Simulation summary

When a Bi<sub>4</sub>O<sub>7</sub>(-112) slab in P-1 is calculated with r²SCAN+rVV10, the surface IE (semilocal DFT) is 6.22 eV and the surface electron affinity E<sub>ea</sub> calculated with a semilocal XC functional is 4.53 eV.
When the (10-10) surface of LiCl in P63mc (atoms: as cut) is calculated with r²SCAN+rVV10, the surface IE (semilocal DFT) is 7.11 eV and the surface electron affinity E<sub>ea</sub> calculated with a semilocal XC functional is 0.47 eV.
We ran r²SCAN+rVV10 on a Zn<sub>2</sub>MnTa<sub>2</sub>O<sub>8</sub>(001) slab in C2/c and found that its surface IE (semilocal DFT) is 5.64 eV and its surface electron affinity E<sub>ea</sub> calculated with a semilocal XC functional is 3.17 eV.
We ran r²SCAN+rVV10 on the (001) surface of CsAl2SbTe2 in P-4m2 (atoms: as cut) and found that its surface IE (semilocal DFT) is 1.01 eV and its surface electron affinity E<sub>ea</sub> calculated with a semilocal XC functional is -0.42 eV.
When the (110) surface of Hf3Ni3Sb4 in I-43d is calculated with r²SCAN+rVV10 (remark: about 0.4 eV less on a face of like energy), the surface IE (semilocal DFT) is 5.01 eV and the surface electron affinity E<sub>ea</sub> calculated with a semilocal XC functional is 4.34 eV.